* La2Cd14Ga3 [R-3m, no. 166], element: La: a learned potential, harmonic, on a structure that the potential relaxed and DFT didn't MLIP-predicted lowest ω_opt(Γ) (< 0 if imaginary) 27 cm⁻¹, highest Γ-point phonon frequency without LO-TO splitting (machine-learning potential) 191 cm⁻¹, MLIP-predicted frequency of the softest cell-doubling mode (negative for an unstable mode) 18 cm⁻¹, largest imaginary phonon frequency from a machine-learning potential (given as negative, 0 if none) 0 cm⁻¹, highest phonon wavenumber calculated with a machine-learning force field 201 cm⁻¹, average phonon frequency from a machine-learning interatomic potential 95 cm⁻¹
* Al2GeO5 [C2/c, no. 15]: a learned potential, harmonic, on a structure that the potential relaxed and DFT didn't MLIP-predicted lowest ω_opt(Γ) (< 0 if imaginary) 201 cm⁻¹, highest Γ-point phonon frequency without LO-TO splitting (machine-learning potential) 862 cm⁻¹, MLIP-predicted frequency of the softest cell-doubling mode (negative for an unstable mode) 120 cm⁻¹, largest imaginary phonon frequency from a machine-learning potential (given as negative, 0 if none) 0 cm⁻¹, highest phonon wavenumber calculated with a machine-learning force field 990 cm⁻¹, average phonon frequency from a machine-learning interatomic potential 491 cm⁻¹
* LaSbTe3 [Cmcm, no. 63]: PET-MAD, harmonic, on a structure that the potential relaxed and DFT didn't MLIP-predicted lowest ω_opt(Γ) (< 0 if imaginary) 28 cm⁻¹, highest Γ-point phonon frequency without LO-TO splitting (machine-learning potential) 148 cm⁻¹, MLIP-predicted frequency of the softest cell-doubling mode (negative for an unstable mode) 26 cm⁻¹, largest imaginary phonon frequency from a machine-learning potential (given as negative, 0 if none) 0 cm⁻¹, highest phonon wavenumber calculated with a machine-learning force field 164 cm⁻¹, average phonon frequency from a machine-learning interatomic potential 89 cm⁻¹
* Na3LiMg4Al2P6O24 [C2], element: Li: a learned potential, harmonic, on a structure that the potential relaxed and DFT didn't MLIP-predicted lowest ω_opt(Γ) (< 0 if imaginary) 48 cm⁻¹, highest Γ-point phonon frequency without LO-TO splitting (machine-learning potential) 1200 cm⁻¹, MLIP-predicted frequency of the softest cell-doubling mode (negative for an unstable mode) -7 cm⁻¹, highest phonon wavenumber calculated with a machine-learning force field 1220 cm⁻¹